First-principles data

[rVV10] Pt4S3Se3Te2 [P3m1, No. 156]: bulk modulus = 47 GPa
[r2SCAN+SOC] HfAgInSn [Pmmm, No. 47]: formation energy = -0.1 eV per atom
[rVV10] Sn2ZrSe6 [R-3], -1.2% biaxial strain in the (0001) plane (remark: without LO-TO splitting): highest zone-center phonon frequency = 226 cm⁻¹
[DFT (r2SCAN)] VCu3 [Pm-3m, No. 221]: lowest optical phonon at the zone centre (negative if imaginary) = 164.4 cm⁻¹